Simulation summary

At the r2SCAN meta-GGA level, Ni3Al2Si (Cmmm) shows an electronic density of states at the Fermi level N(EF) of 0.35 per eV per atom.
At the r2SCAN meta-GGA level, Ga3Mo2Sc4C3 (C2/c) shows an electronic density of states at the Fermi level N(EF) of 0.38 per eV per atom.